Simulation summary

| Formula | Symmetry | Functional | Result |
|---|---|---|---|
| Ta₂Fe₄ZnGe | No. 123 | r2SCAN+rVV10 | max. atomic moment 1.94 μ_B; saturation magnetization 0.00 T; absolute spin polarisation at the Fermi level 0.0 %; energetic preference for ferromagnetism over the lowest-lying alternative ordering -18 meV per magnetic atom |
| KFe(SO4)2·H2O | P21/m | r2SCAN+rVV10 | max. atomic moment 3.95 μ_B; saturation magnetization 0.00 T; energetic preference for ferromagnetism over the lowest-lying alternative ordering -13 meV per magnetic atom |
| Eu2MgSi2 | P4/mbm | DFT-r2SCAN | max. atomic moment 6.78 μ_B; saturation magnetization 1.36 T; absolute spin polarisation at the Fermi level 84 %; energetic preference for ferromagnetism over the lowest-lying alternative ordering 35 meV per magnetic atom |
| Li₄Mn₂ZnGeAs₂ | No. 44 | DFT-r2SCAN | max. atomic moment 4.01 μ_B; saturation magnetization 0.00 T; absolute spin polarisation at the Fermi level 16 %; energetic preference for ferromagnetism over the lowest-lying alternative ordering -371 meV per magnetic atom |